{"formula": "La3AgSnS7", "sg": "P6_3", "xc": "derived from AMSET without the carriers' screening of phonons (r2SCAN's bands fitted to HSE06's, with spin-orbit coupling), and from the phonons' Boltzmann equation (r2SCAN+rVV10)", "figure of merit zT at 900 K and optimal electron doping, with κ_l scaled from its 300 K value": 0.406}